Simulation summary

HSE06 hybrid DFT gives the Zr_Sn defect in Zr3Sn2Se8 in C2/m, No. 12 (remark: further charges may be stable) a trap level Et − Ev (+/2+) of 0.90 eV, a trap depth Ec − Et (+/2+) of 0.00 eV, a trap level Et − Ev (0/+) of 0.90 eV and a donor ionization energy (0/+) of 0.00 eV.